DFT results

Zr₇N₈ [C2/m] was studied in r2SCAN+rVV10, for the best-conducting or the mean polarisation, where its energy of the lowest plasmon for the best-conducting or the mean polarisation equals 2.31 eV.
Within r2SCAN, for the best-conducting or the mean polarisation, Mo₂C₈O₂NCl₄ [Amm2] is found to have an energy of the lowest plasmon for the best-conducting or the mean polarisation of 2.51 eV.
Within r2SCAN+rVV10, for the best-conducting or the mean polarisation, MgAl₂ [P4/nmm] is found to have an energy of the lowest plasmon for the best-conducting or the mean polarisation of 14.20 eV.
Within r2SCAN+rVV10, for the best-conducting or the mean polarisation, Nb₂W₃ [I4/mmm] (remark: above a zero of ε1 at 2.29 eV that is too damped to count) is found to have an energy of the lowest plasmon for the best-conducting or the mean polarisation of 14.85 eV.